First-principles data

| compound | space group | case | functional | remark | result |
|---|---|---|---|---|---|
| As3 Ca2 Mg1 Ni4 | P-4m2 | - | r2SCAN | - | states at the Fermi level per eV per atom of its element (Ca 3d) 0.31; states at the Fermi level per eV per atom of its element (Ni 3d) 0.73; states at the Fermi level per eV per atom of its element (As 4s) 0.032; states at the Fermi level per eV per atom of its element (As 4p) 0.42 |
| Br8 Ga2 U1 | C2/m | - | r²SCAN+rVV10 shifted to the HSE06 gap | - | refractive index at 589 nm (along b) 1.89; refractive index at 589 nm (at 14° from c) 2.02; refractive index at 589 nm (at 53° from a) 2.05 |
| ordered Mg<sub>0.5</sub>Cd<sub>0.5</sub>Te | I-42d | v<sub>Mg</sub> center | r²SCAN+rVV10 with HSE06 band edges | further charges may be stable | emission width at 300 K (electron capture at charge -1) 0.35 eV |
| Be1 O3 Se1 | Pbca | - | r2SCAN | - | mean electron effective mass 2.70 m_e |
| I3 Rh1 Te6 | R-3c | - | r²SCAN+rVV10 | - | quadrupole coupling size (I) 611 MHz; highest NQR line (I) 181 MHz |
| Ga2GeO5 | Pnnm | - | Boltzmann equation in the hybrid HSE06 | - | share of the lattice thermal conductivity that is tunnelling between modes at 300 K by the Boltzmann equation in HSE06 13.38 %; ratio of the best direction's lattice thermal conductivity to the worst's at 300 K by the Boltzmann equation in HSE06 1.72; lattice thermal conductivity in HSE06 at 300 K in the worst direction 3.08 W/(m K); mean width of the phonons, as a share of their frequency, at 300 K by the Boltzmann equation in HSE06 2.99 %; mean lattice thermal conductivity at 300 K by the Boltzmann equation in HSE06 4.30 W/(m K) |
| GaSb<sub>0.8125</sub>As<sub>0.1875</sub>/Ga<sub>0.125</sub>Al<sub>0.875</sub>Sb heterostructure, pseudomorphic on AlAs<sub>0.125</sub>Sb<sub>0.875</sub>(001) | - | - | HSE06+SOC | - | electron barrier from the first layer into the second 0.653 eV; hole barrier from the first layer into the second 0.343 eV; theoretical first layer's gap 0.387 eV; theoretical second layer's gap 1.383 eV |
| Cu1 Mn1 Pt2 | I4/mmm | - | r²SCAN+SOC | - | orbital moments (spins along a, Pt) 0.000 μB |
| Cr3 Fe1 P4 | Pm | - | r2SCAN | - | magnetisation 0.26 T; spin polarisation at Fermi level 46 % |
| Cu1 S3 Ta1 | Pnma | - | r2SCAN | - | mean phonon frequency (Cu) 153 cm-1; mean phonon frequency (Ta) 129 cm-1; mean phonon frequency (S) 280 cm-1 |
| As1 Ba4 | Pm-3m | - | SevenNet-0 (machine-learned potential) | - | formation energy -0.61 eV/atom |
| ordered AlP<sub>0.625</sub>Sb<sub>0.375</sub> | Amm2 | Ge<sub>P</sub> center (site 1 of 4), substitution level 1/20 | LDA | - | substitution energy 1.63 eV |
| ScNbO4 | C2/m | - | LDA | - | hole mass (harmonic mean over directions) 4.673 m_e |
| Cu2 Si2 Zn1 | C2/m | +1% (001) biaxial strain | r2SCAN | doubtful | energy relative to the unstrained cell 1.493 meV/atom |
| Co1 Hf1 S3 | P2<sub>1</sub>/m | - | r²SCAN+rVV10 | - | formation energy -1.20 eV/atom |
| Se2 Ta1 | Pm | - | r²SCAN+rVV10 | - | mean Bader basin volume (Ta) 13.9 Å³; mean Bader basin volume (Se) 26.5 Å³ |